First-principles data

Task: estimate the r2SCAN result for TaTiCu [P4/nmm].
Answer: unit cell volume 93.38 Å³ and number of atoms in the cell 6

Task: estimate the r²SCAN-L result for Ta3Te [Pm-3n].
Answer: unit cell volume (Z = 2) 148.1 Å³ and volume per atom 18.51 Å³

Q: What does PBEsol give for NaLi2Bi [Immm]?
A: The cell volume V (8 atoms) is 165.9 Å³.

Q: What does rVV10 give for Hf2Sn2S7Se [P3m1]?
A: The cell volume V is 283.5 Å³ and the number of formula units Z is 1.

Q: What does r²SCAN+D3(BJ) give for D023 ZrAl3 [I4/mmm]?
A: The unit cell volume is 271.2 Å³ and the number of formula units Z is 4.

Q: What does PBEsol give for Ti4Pd3Pt [Fmm2]?
A: The cell volume V is 482.5 Å³, the number of formula units Z is 4 and the volume per atom is 15.08 Å³.

Q: What does PBEsol give for TiCoAgCu [P4mm]?
A: The cell volume V is 53.93 Å³ and the number of atoms in the cell is 4.

Q: What does r²SCAN+rVV10 give for Lu2HgSiO6 [P-1]?
A: The unit cell volume (20 atoms) is 256.6 Å³.

Q: What does LDA give for Pb3CGe2 [P3m1]?
A: The conventional cell volume is 150.7 Å³ and the number of formula units Z is 1.

Q: What does r2SCAN give for NbCoSi [P-62m]?
A: The conventional cell volume (9 atoms) is 119.4 Å³.

Task: estimate the HSE06 result for RbLuIn2I6 [R3].
Answer: conventional cell volume (hexagonal axes) 1466 Å³ and number of formula units Z 3

Q: What does MACE-MPA-0 (machine-learned potential) give for Cd3ZnS2Te2 [R3m]?
A: The volume of the conventional unit cell (hexagonal axes) is 709.2 Å³ and the number of formula units Z is 3.

Q: What does r2SCAN give for Fe3Al2N3 [P-3m1]?
A: The unit cell volume (Z = 1) is 85.12 Å³.

Task: estimate the SevenNet-l3i5 (machine-learned potential) result for monoclinic CoGe [C2/m].
Answer: volume of the conventional unit cell 214.8 Å³ and number of formula units Z 8

Q: What does PET-OMAD-S (machine-learned potential) give for Cs3Na6SbAs2O12 [I222]?
A: The volume of the unit cell (Z = 2) is 828.3 Å³ and the volume per atom is 17.26 Å³.

Task: estimate the OFR2 result for LaAgO2 [P6_3/mmc].
Answer: volume of the unit cell 151.7 Å³, number of atoms in the cell 8 and volume per atom 18.96 Å³

Task: estimate the r²SCAN+rVV10+SOC result for NbF4 [I4/mmm].
Answer: unit cell volume 128.9 Å³ and number of atoms in the cell 10

Task: estimate the PET-MAD-S 1.6 (machine-learned potential) result for Ti2Ge [P6_3/mmc].
Answer: unit cell volume 94.16 Å³ and number of formula units Z 2

Task: estimate the r2SCAN result for Cs3SbS4 [Cmc21].
Answer: unit cell volume 1215 Å³ and number of formula units Z 4

Task: estimate the r2SCAN result for Li2AgB2 [R-3m].
Answer: conventional cell volume (hexagonal axes, 15 atoms) 176.5 Å³ and volume per atom 11.77 Å³

Q: What does HSE06+D3 give for PNCl2 [Cmc2_1]?
A: The unit cell volume (16 atoms) is 387.1 Å³ and the volume per atom is 24.19 Å³.

Q: What does r2SCAN give for Nb5Pd4As4 [I4/m]?
A: The volume of the unit cell is 420.7 Å³, the number of formula units Z is 2 and the volume per atom is 16.18 Å³.

Task: estimate the PBEsol result for Ni3AuSn2 [P-3m1].
Answer: conventional cell volume (Z = 1) 87.50 Å³

Task: estimate the HSE06 result for cubic perovskite BaMoO3 [Pm-3m].
Answer: unit cell volume 64.75 Å³ and number of formula units Z 1

Q: What does PBEsol give for Cr3Au5 [Cmmm] (remark: not the ground state)?
A: The unit-cell volume (Z = 2) is 261.2 Å³.

Q: What does r2SCAN give for Ra2CuSi2O7 [P-42_1m]?
A: The cell volume V is 384.7 Å³ and the number of atoms in the cell is 24.

Task: estimate the GFN1-xTB (tight binding) result for WSe3 [Cmcm].
Answer: unit cell volume (Z = 4) 361.3 Å³

Task: estimate the r2SCAN result for Ca3Y2Si3O12 [Ia-3d].
Answer: unit cell volume 1974 Å³ and number of formula units Z 8

Task: estimate the r2SCAN result for NaHf4N5 [Immm].
Answer: cell volume V (20 atoms) 233.6 Å³

Task: estimate the SevenNet-0+D3(BJ) (machine-learned potential) result for MgAg2TiSe4 [I-4].
Answer: unit cell volume 414.1 Å³, number of formula units Z 2 and volume per atom 25.88 Å³

Q: What does PBE+D3 give for HgTe [F-43m]?
A: The volume of the unit cell (8 atoms) is 288.8 Å³.

Task: estimate the SevenNet-l3i5 (machine-learned potential) result for TiCu3Ni2 [R3m].
Answer: unit-cell volume (hexagonal axes, 18 atoms) 222.9 Å³